{"compound": "Ir2Ga2Ge", "space_group": "P-3m1", "method": "r²SCAN", "total magnetization [μB per formula unit]": 0.00}
{"compound": "Rb2MgGeCl6", "space_group": "#38", "method": "r²SCAN+rVV10", "total magnetization [μB per formula unit]": 0.00}
{"compound": "Zr3Ti6SbO20", "space_group": "#3", "method": "r²SCAN", "total magnetization [μB per formula unit]": 0.00}
{"compound": "Pr3Ta2N6", "space_group": "#139", "method": "r²SCAN", "remark": "4f moments left out", "total magnetization [μB per formula unit]": 0.00}
{"compound": "KBaAgVSe4", "space_group": "#82", "method": "HSE", "remark": "another spin order may be lower", "total magnetization [μB per formula unit]": 1.00}
{"compound": "Sc2Zr3Si4", "space_group": "#14", "method": "r²SCAN", "total magnetization [μB per formula unit]": 0.00}
{"compound": "YAu4P2F", "space_group": "Cmce", "method": "r²SCAN+rVV10", "total magnetization [μB per formula unit]": 0.00}
{"compound": "KRhF6", "space_group": "#148", "method": "GGA-PBEsol", "remark": "other calculations of this phase find no net moment", "total magnetization [μB per formula unit]": 2.0}
{"compound": "Tl2Ag7Zn16Al7Te32", "space_group": "#35", "method": "HSEsol", "total magnetization [μB per formula unit]": 0.00}
{"compound": "ThPt6B2", "space_group": "#191", "method": "r²SCAN", "total magnetization [μB per formula unit]": 0.00}
{"compound": "Zr4NbC5", "space_group": "#166", "method": "r²SCAN", "total magnetization [μB per formula unit]": 0.00}
{"compound": "Ac2MgHfO6", "space_group": "#148", "method": "PBE0", "total magnetization [μB per formula unit]": 0.00}
{"compound": "VSn2", "space_group": "#181", "method": "BEEF-vdW", "remark": "another spin order may be lower", "total magnetization [μB per formula unit]": 0.87}
{"compound": "Tl24Mg3SnCl32", "space_group": "Pm-3m", "method": "HSEsol", "total magnetization [μB per formula unit]": 0.00}
{"compound": "MnSO4", "space_group": "C2/c", "method": "GGA-PBEsol", "remark": "not the ground state", "total magnetization [μB per formula unit]": 5.00}
{"compound": "MoP4O12", "space_group": "#15", "method": "r²SCAN+U", "total magnetization [μB per formula unit]": 0.00}
{"compound": "InCoI3", "space_group": "#12", "method": "r²SCAN+rVV10", "remark": "another spin order may be lower", "total magnetization [μB per formula unit]": 3.0}
{"compound": "V4WMo3O22", "space_group": "#9", "method": "r²SCAN+U", "total magnetization [μB per formula unit]": 0.00}
{"compound": "La2Pd3Ga5", "space_group": "Ibam", "method": "r²SCAN", "total magnetization [μB per formula unit]": 0.00}
{"compound": "Zn7Hf8SbF48", "space_group": "P-1", "method": "PBE0", "remark": "the magnetic order is undecided", "total magnetization [μB per formula unit]": 1.00}
{"compound": "NaBeSb", "space_group": "#194", "method": "r²SCAN+rVV10", "total magnetization [μB per formula unit]": 0.00}
{"compound": "Na2SrMnP2O8", "space_group": "#164", "method": "HSE", "remark": "another spin order may be lower", "total magnetization [μB per formula unit]": 5.00}
{"compound": "Pd3Se4", "space_group": "C2/m", "method": "r²SCAN", "total magnetization [μB per formula unit]": 0.00}
{"compound": "Ti2Au3", "space_group": "#12", "method": "HSE", "remark": "another spin order may be lower", "total magnetization [μB per formula unit]": 3.13}
{"compound": "CsRbFe2Se4", "space_group": "#5", "method": "r²SCAN+rVV10", "total magnetization [μB per formula unit]": 0.00}
{"compound": "BiScGeTe4", "space_group": "P21/m", "method": "r²SCAN", "total magnetization [μB per formula unit]": 0.00}
{"compound": "Rb2AgRuCl6", "space_group": "#12", "method": "r²SCAN+rVV10", "total magnetization [μB per formula unit]": 0.00}
{"compound": "Mo3Cr3Si2", "space_group": "#155", "method": "r²SCAN", "total magnetization [μB per formula unit]": 0.33}
{"compound": "SrCu2GaS4", "space_group": "#121", "method": "r²SCAN", "total magnetization [μB per formula unit]": 0.00}
{"compound": "Ba5Ag6C32", "space_group": "C2/m", "method": "r²SCAN+rVV10", "total magnetization [μB per formula unit]": 0.00}
{"compound": "YCo4B", "space_group": "#191", "method": "optB88-vdW", "total magnetization [μB per formula unit]": 3.30}
{"compound": "GdIr2Si2", "space_group": "#139", "method": "rev-vdW-DF2+U+SOC", "total magnetization [μB per formula unit]": 0.00}